Cu$_2$CdSiTe$_4$ (Aem2); PET-MAD-S 1.6 (machine-learned potential); unit cell volume (32 atoms) 906.8 Å³
La3Cu2Zn7 (R-3m); DFT (r2SCAN); unit cell volume (hexagonal axes) 678.6 Å³; number of formula units Z 3; volume per atom 18.85 Å³
NbTiWSi6 (P2); optB88-vdW; unit cell volume (Z = 1) 129.2 Å³; volume per atom 14.35 Å³
SrPdAuAl$_2$ (P4/nmm); DFT (r2SCAN); unit cell volume (Z = 2) 206.0 Å³